{"formula": "gold diantimonide", "sg": "Fm-3m", "xc": "CHGNet 0.3.0 (machine-learned potential)", "unit cell volume [Å³]": 317.3, "number of atoms in the cell": 12, "volume per atom [Å³]": 26.44}
{"formula": "α-manganese sulfide", "xc": "DFT-PBEsol", "remark": "not the ground state", "cell volume V [Å³]": 120.4, "number of atoms in the cell": 8, "volume per atom [Å³]": 15.05}
{"formula": "NbAg3", "sg": "Fm-3m", "xc": "DFT-r2SCAN", "volume of the unit cell [Å³]": 276.4, "number of formula units Z": 4}
{"formula": "Mg2CdSc6Hg3", "sg": "Cmmm", "xc": "PET-OMat-S (machine-learned potential)", "unit cell volume [Å³]": 533.3, "number of formula units Z": 2}
{"formula": "InBi4Se7", "sg": "P-3m1", "xc": "GFN1-xTB (tight binding)", "cell volume V (Z = 1) [Å³]": 304.7}
{"formula": "In2GaAs3", "sg": "Imm2", "xc": "AM05", "unit cell volume [Å³]": 317.4, "number of formula units Z": 2}
{"formula": "Co2Pt3Ni4", "sg": "C2/m", "xc": "PET-OMat-S (machine-learned potential)", "volume of the conventional unit cell (18 atoms) [Å³]": 226.0}
{"formula": "In3AlN4", "sg": "R3m", "xc": "PET-MAD-S 1.6 (machine-learned potential)", "unit cell volume (hexagonal axes) [Å³]": 342.0, "number of formula units Z": 3}
{"formula": "YTiZr6Cu4", "sg": "I4mm", "xc": "DFT-PBEsol", "conventional cell volume (Z = 2) [Å³]": 449.5}
{"formula": "TaNb2TiC4", "sg": "P3m1", "xc": "DFT-PBEsol", "unit cell volume (Z = 1) [Å³]": 98.99, "volume per atom [Å³]": 12.37}
{"formula": "Al2GeTe", "sg": "I-42d", "xc": "optPBE-vdW", "volume of the unit cell [Å³]": 443.3, "number of atoms in the cell": 16}
{"formula": "Ag3TaS4", "sg": "I-43m", "xc": "DFT-r2SCAN", "volume of the unit cell [Å³]": 316.8, "number of formula units Z": 2}
{"formula": "CdHg3Te2Se2", "sg": "C2", "xc": "Stillinger-Weber (force field)", "volume of the conventional unit cell (16 atoms) [Å³]": 492.5}
{"formula": "LaAgSnTe3", "sg": "P21/m", "xc": "r²SCAN+rVV10", "unit cell volume (12 atoms) [Å³]": 377.8, "volume per atom [Å³]": 31.48}
{"formula": "Na2V6C11", "sg": "Fmmm", "xc": "DFT-r2SCAN", "unit cell volume [Å³]": 1672, "number of formula units Z": 8}
{"formula": "Mn2AuBr8", "sg": "C2/m", "xc": "r²SCAN+U+rVV10", "volume of the unit cell [Å³]": 660.0, "number of atoms in the cell": 22, "volume per atom [Å³]": 30.00}
{"formula": "CsNaMg2As2", "sg": "P4mm", "xc": "DFT-r2SCAN", "cell volume [Å³]": 175.0, "number of formula units Z": 1, "volume per atom [Å³]": 29.16}
{"formula": "MgAl(HPO4)(PO4)·2H2O", "sg": "P21", "xc": "r²SCAN+rVV10", "unit cell volume [Å³]": 366.3, "number of atoms in the cell": 38, "volume per atom [Å³]": 9.640}
{"formula": "LiF·2H2O", "sg": "P41212", "xc": "r²SCAN+rVV10", "volume of the unit cell (32 atoms) [Å³]": 274.9}
{"formula": "TiRu2AgAl2", "sg": "Cmmm", "xc": "DFT-HSE06", "cell volume V [Å³]": 170.9, "number of atoms in the cell": 12}
{"formula": "AgAuS2", "sg": "C2/m", "xc": "r²SCAN+SOC", "conventional cell volume [Å³]": 169.2, "number of formula units Z": 2}
{"formula": "Nb3N", "sg": "R-3c", "xc": "DFT-HSE06", "volume of the unit cell (hexagonal axes) [Å³]": 351.8, "number of formula units Z": 6, "volume per atom [Å³]": 14.66}
{"formula": "Sr3Zn4Ga4", "sg": "Immm", "xc": "DFT-r2SCAN", "volume of the unit cell [Å³]": 502.0, "number of formula units Z": 2, "volume per atom [Å³]": 22.82}
{"formula": "RhAu8", "sg": "I4/mmm", "xc": "PET-OMat-S (machine-learned potential)", "conventional cell volume (18 atoms) [Å³]": 314.7}